Q: What does hybrid DFT (HSE06) give for Li migration by the interstitial mechanism in Ga2O3 (C2/m) (β-phase, charge +1)?
A: The migration barrier Em in the [0 1 0] direction is 0.35 eV.

Task: estimate the DFT (r2SCAN) result for migration of the H interstitial in polar orthorhombic hafnium(IV) oxide (Pca2_1, #29) (charge state +1).
Answer: migration barrier Em in the [0 0 1] direction 0.82 eV, upper-bound migration barrier for 2D percolation within the (0 1 0) plane 0.88 eV and upper bound to the energy barrier for migration in three dimensions 1.48 eV

Q: What does DFT (r2SCAN) give for Mg migration by the interstitial mechanism in AlN (P63mc) (wurtzite, charge +2)?
A: The migration energy in the (0 0 1) plane is 1.88 eV and the upper bound to the energy barrier for migration in three dimensions is 2.15 eV.

Task: estimate the hybrid DFT (HSE06) result for migration of the O interstitial in zincblende zinc monosulfide (charge state -2) (remark: this method missed its lab check).
Answer: ΔEm for three-dimensional migration 1.74 eV

Task: estimate the hybrid DFT (HSE06) result for migration of the Ge interstitial in 3C-carborundum (charge state 0) (remark: this method missed its lab check).
Answer: ΔEm for three-dimensional migration 1.92 eV

Task: estimate the DFT (r2SCAN) result for migration of the Br interstitial in zincblende zinc telluride (charge state +1) (remark: The final single points moved r2SCAN's barrier by -0.15 eV, so it depends on the k-points, or on which electronic state a run finds; this method missed its lab check).
Answer: ΔEm for three-dimensional migration 0.55 eV

Task: estimate the hybrid DFT (HSE06) result for migration of the F interstitial in anatase titanium(IV) oxide (I4_1/amd, #141) (charge state +1) (remark: At the highest saddle the closed shell isn't the lowest electronic state).
Answer: migration energy in the (0 0 1) plane 3.18 eV